{"formula": "cadmium lead sulfide CdPbS2", "sg": "R3m, rhombohedral", "xc": "vdW-DF-C09", "volume of the conventional unit cell (hexagonal axes, Z = 6) [Å³]": 702.0}
{"formula": "scheelite zirconium germanate", "xc": "DFT-PBE", "volume of the conventional unit cell (24 atoms) [Å³]": 260.5, "volume per atom [Å³]": 10.85}
{"formula": "titanium niobium phosphide TiNbP2", "sg": "P-3m1, trigonal", "xc": "DFT-r2SCAN", "volume of the conventional unit cell [Å³]": 63.69, "number of formula units Z": 1, "volume per atom [Å³]": 15.92}
{"formula": "Ba4Zn3Fe2Si3O16", "sg": "P21", "xc": "DFT-r2SCAN", "volume of the conventional unit cell [Å³]": 840.0, "number of atoms in the cell": 56}
{"formula": "thorium nitride chloride", "sg": "P4/nmm, tetragonal", "xc": "DFT-r2SCAN", "volume of the conventional unit cell (6 atoms) [Å³]": 117.2}
{"formula": "Zn3CdS2Se2", "sg": "Amm2, orthorhombic", "xc": "DFT-HSE06", "volume of the conventional unit cell [Å³]": 366.1, "number of atoms in the cell": 16}
{"formula": "A7 antimony", "xc": "PET-OMAD-S (machine-learned potential)", "volume of the conventional unit cell (hexagonal axes, 6 atoms) [Å³]": 178.6, "volume per atom [Å³]": 29.77}
{"formula": "gold", "sg": "Im-3m, cubic", "xc": "DFT-PBE", "volume of the conventional unit cell (2 atoms) [Å³]": 36.01}
{"formula": "Sc2InN", "sg": "R-3m", "xc": "SevenNet-0 (machine-learned potential)", "volume of the conventional unit cell (hexagonal axes, Z = 3) [Å³]": 207.9}
{"formula": "Sn2HfSSe5", "sg": "Cm, monoclinic", "xc": "PBE+D3(BJ)", "volume of the conventional unit cell [Å³]": 447.3, "number of atoms in the cell": 18}
{"formula": "LaRhAs", "sg": "I41md", "xc": "rVV10", "volume of the conventional unit cell (Z = 4) [Å³]": 275.1}
{"formula": "intermetallic RhIrBeAl", "sg": "I4/mmm, tetragonal", "xc": "DFT-r2SCAN", "volume of the conventional unit cell [Å³]": 193.6, "number of formula units Z": 4}
{"formula": "orthorhombic dicalcium germanide", "xc": "PET-MAD-S 1.6+D3(BJ) (machine-learned potential)", "volume of the conventional unit cell (Z = 4) [Å³]": 324.6}
{"formula": "Mg6HgZn3", "sg": "P63mc", "xc": "DFT-r2SCAN", "volume of the conventional unit cell (20 atoms) [Å³]": 394.4, "volume per atom [Å³]": 19.72}
{"formula": "Y3Al2S6", "sg": "C2/m", "xc": "PET-MAD-S 1.6 (machine-learned potential)", "volume of the conventional unit cell [Å³]": 454.5, "number of atoms in the cell": 22, "volume per atom [Å³]": 20.66}
{"formula": "NiTaO4", "sg": "P2/c", "xc": "r²SCAN+U", "volume of the conventional unit cell (Z = 2) [Å³]": 124.6}
{"formula": "RhIrCu2Zn4", "sg": "P4/mmm", "xc": "DFT-r2SCAN", "volume of the conventional unit cell [Å³]": 104.0, "number of atoms in the cell": 8}
{"formula": "calcium cadmium arsenide Ca2CdAs2", "sg": "Cmc21, orthorhombic", "xc": "r²SCAN+rVV10", "volume of the conventional unit cell (Z = 4) [Å³]": 501.4, "volume per atom [Å³]": 25.07}
{"formula": "PtS", "sg": "P42/mmc", "xc": "vdW-DF2", "volume of the conventional unit cell [Å³]": 83.04, "number of formula units Z": 2, "volume per atom [Å³]": 20.76}
{"formula": "cubic niobium nitride", "xc": "DFT-HSE06", "volume of the conventional unit cell (8 atoms) [Å³]": 84.01}
{"formula": "InTi4C2O", "sg": "P-6m2, hexagonal", "xc": "DFT-PBEsol", "volume of the conventional unit cell (8 atoms) [Å³]": 97.18}
{"formula": "LaCuO3", "sg": "Pbcm", "xc": "DFT-PBEsol", "volume of the conventional unit cell (Z = 4) [Å³]": 272.4}
{"formula": "Cs2PaO2F5", "sg": "C2/c, monoclinic", "xc": "r²SCAN+rVV10", "volume of the conventional unit cell (Z = 4) [Å³]": 724.4}
{"formula": "lithium indium oxide", "sg": "R-3m, rhombohedral", "xc": "DFT-r2SCAN", "volume of the conventional unit cell (hexagonal axes) [Å³]": 130.6, "number of atoms in the cell": 12}